First-principles data

At the r2SCAN level, La2Ni4Si3P [P4mm] shows a nearest-neighbour bond length d(Ni–Si) of 2.30 Å, a nearest-neighbour bond length d(Ni–P) of 2.31 Å, a nearest-neighbour bond length d(La–Ni) of 3.10 Å and a nearest-neighbour bond length d(La–Si) of 3.14 Å.
According to r2SCAN, Cs₃LuV₂O₈ [P2₁/m] has a nearest-neighbour bond length d(V–O) of 1.66 Å, a nearest-neighbour bond length d(Lu–O) of 2.21 Å and a nearest-neighbour bond length d(Cs–O) of 2.93 Å.
At the r2SCAN+U+rVV10 level, CsMgCrCl₆ [P312] shows a nearest-neighbour bond length d(Cr–Cl) of 2.36 Å, a nearest-neighbour bond length d(Mg–Cl) of 2.49 Å and a nearest-neighbour bond length d(Cs–Cl) of 3.41 Å.
According to r2SCAN, Zr2CoB6 [Pbam] has a minimum B–B interatomic distance of 1.69 Å, a nearest-neighbour bond length d(Co–B) of 2.24 Å and a nearest-neighbour bond length d(Zr–B) of 2.46 Å.
At the r2SCAN level, CaHfF6 [Cmme] shows a nearest-neighbour bond length d(Hf–F) of 2.01 Å and a nearest-neighbour bond length d(Ca–F) of 2.30 Å.
According to r2SCAN+U, Tl₄Cu₃F₁₀ [I4/mmm] has a nearest-neighbour bond length d(Cu–F) of 1.89 Å and a nearest-neighbour bond length d(Tl–F) of 2.84 Å.
At the r2SCAN+rVV10 level, HgAs2 [I4122] shows a minimum As–As interatomic distance of 2.44 Å and a nearest-neighbour bond length d(Hg–As) of 2.73 Å.
According to r2SCAN, CaZn₂Si₂ [P4/nmm] has a nearest-neighbour bond length d(Zn–Si) of 2.38 Å and a nearest-neighbour bond length d(Ca–Si) of 3.16 Å.
At the r2SCAN level, ThP2 [Pnma] shows a minimum P–P interatomic distance of 2.39 Å and a nearest-neighbour bond length d(Th–P) of 2.93 Å.
According to r2SCAN+rVV10, K₃Ce₂DySe₆ [C2/m] has a nearest-neighbour bond length d(Dy–Se) of 2.89 Å, a nearest-neighbour bond length d(Ce–Se) of 2.98 Å and a nearest-neighbour bond length d(K–Se) of 3.28 Å.
According to r2SCAN+rVV10, KHoIn₂I₆ [R3] has a nearest-neighbour bond length d(Ho–I) of 2.99 Å, a nearest-neighbour bond length d(K–I) of 3.38 Å and a nearest-neighbour bond length d(In–I) of 3.43 Å.
According to r2SCAN+rVV10, C₁₀H₁₅AuClOP [P1̄] has a nearest-neighbour bond length d(H–O) of 0.99 Å, a nearest-neighbour bond length d(H–C) of 1.08 Å, a minimum C–C interatomic distance of 1.39 Å, a nearest-neighbour bond length d(P–O) of 1.60 Å, a nearest-neighbour bond length d(H–Cl) of 2.01 Å and a nearest-neighbour bond length d(Au–P) of 2.22 Å.
At the r2SCAN+rVV10 level, Cs₅HAt₄ [I4] shows a nearest-neighbour bond length d(Cs–H) of 3.13 Å and a nearest-neighbour bond length d(Cs–At) of 3.80 Å.
At the r2SCAN+rVV10 level, AgZn₂GaTe₄ [I4̄2m] shows a nearest-neighbour bond length d(Ga–Te) of 2.62 Å, a nearest-neighbour bond length d(Zn–Te) of 2.64 Å and a nearest-neighbour bond length d(Ag–Te) of 2.75 Å.
According to r2SCAN, Co₄Ni₃Pd [C2/m] has a minimum Co–Co interatomic distance of 2.40 Å, a nearest-neighbour bond length d(Co–Ni) of 2.47 Å, a minimum Ni–Ni interatomic distance of 2.52 Å and a minimum Pd–Pd interatomic distance of 2.52 Å.
At the r2SCAN level, Ba₃Pu₂O₇ [I4/mmm] shows a nearest-neighbour bond length d(Pu–O) of 2.20 Å and a nearest-neighbour bond length d(Ba–O) of 2.54 Å.
According to r2SCAN+rVV10, Rb5CuAs2 [P63/mmc] has a nearest-neighbour bond length d(Cu–As) of 2.31 Å, a nearest-neighbour bond length d(Rb–As) of 3.43 Å and a nearest-neighbour bond length d(Rb–Cu) of 3.43 Å.
At the r2SCAN level, K₂Ag [P6/mmm] shows a minimum K–K interatomic distance of 3.39 Å and a minimum Ag–Ag interatomic distance of 3.82 Å.
At the r2SCAN level, ScFe2Ga [Pmma] shows a minimum Fe–Fe interatomic distance of 2.42 Å, a nearest-neighbour bond length d(Fe–Ga) of 2.52 Å and a nearest-neighbour bond length d(Sc–Fe) of 2.73 Å.
According to r2SCAN+U+rVV10, MnGeO2 [P21] has a nearest-neighbour bond length d(Ge–O) of 1.89 Å and a nearest-neighbour bond length d(Mn–O) of 2.06 Å.
At the r2SCAN level, Nb₄GeC₂P [P6̄m2] shows a nearest-neighbour bond length d(Nb–C) of 2.21 Å, a nearest-neighbour bond length d(Nb–P) of 2.57 Å and a nearest-neighbour bond length d(Nb–Ge) of 2.71 Å.
According to r2SCAN, Ca₃Fe₂Cu₂As₄ [P2/c] has a nearest-neighbour bond length d(Cu–As) of 2.36 Å, a nearest-neighbour bond length d(Fe–As) of 2.43 Å and a nearest-neighbour bond length d(Ca–As) of 2.94 Å.
According to r2SCAN, Ba3ZnON2 [P4/mmm] has a nearest-neighbour bond length d(Zn–N) of 1.82 Å, a nearest-neighbour bond length d(Ba–O) of 2.58 Å and a nearest-neighbour bond length d(Ba–N) of 2.76 Å.
At the r2SCAN+rVV10 level, KPu₂S₃ [P6₃/mmc] shows a nearest-neighbour bond length d(Pu–S) of 2.77 Å and a nearest-neighbour bond length d(K–S) of 3.18 Å.